Simulation summary

[r²SCAN+rVV10 with HSE06 band edges] AgIn2SbTe2 (#36), Mg incorporated on the In sublattice (Mg_{In}), at the allowed chemical potentials that minimize its formation energy: E_form at the VBM (q = 0) = 0.63 eV, E_form at the VBM (q = -1) = 0.70 eV
[r²SCAN with HSE06 band edges] OsSbSe (P21/c), O on Se's site, in the growth that favours it most (remark: further charges may be stable): E_form at the VBM (q = +4) = 3.60 eV, E_form at the VBM (q = +3) = 3.13 eV, E_form at the VBM (q = 0) = 2.70 eV, E_form at the VBM (q = -1) = 4.28 eV, E_form at the VBM (q = -2) = 5.46 eV
[r²SCAN with HSE06 band edges] BaZnF4 (#36), Li incorporated on the Zn sublattice (Li_{Zn}), at the allowed chemical potentials that minimize its formation energy (remark: further charges may be stable): E_form at the VBM (q = -1) = 2.24 eV
[r²SCAN with HSE06 band edges] CdPtGeO5 (#15), antisite Cd on the Pt sublattice (Cd_{Pt}), atomic chemical potentials pinned by the products of host decomposition (remark: further charges may be stable): E_form at the VBM (q = -1) = 2.56 eV, E_form at the VBM (q = -2) = 3.30 eV
[r²SCAN+rVV10 with HSE06 band edges] L-SbOF (Pnma), Sn on Sb's site, in the growth that favours it most: E_form at the VBM (q = 0) = 1.80 eV, E_form at the VBM (q = -1) = 2.98 eV
[r²SCAN with HSE06 band edges] ZnSeO3 (#62), Cu incorporated on the Zn sublattice (Cu_{Zn}), at the allowed chemical potentials that minimize its formation energy: E_form at the VBM (q = +1) = -0.45 eV, E_form at the VBM (q = 0) = 0.26 eV, E_form at the VBM (q = -1) = 2.96 eV
[r²SCAN with HSE06 band edges] ABW-type RbAlSiO4, F incorporated on the O sublattice (F_{O}), 4a position (0.01, 0.41, 0.52), optimal growth conditions for forming this defect: E_form at the VBM (q = +1) = -2.84 eV, E_form at the VBM (q = 0) = 2.28 eV, E_form at the VBM (q = -1) = 7.49 eV
[r²SCAN with HSE06 band edges] KSnPS4 (P21/c), F on S's site, site 4e at 0.39 0.75 0.85, in the growth that favours it most: E_form at the VBM (q = +1) = -0.45 eV, E_form at the VBM (q = -1) = 2.06 eV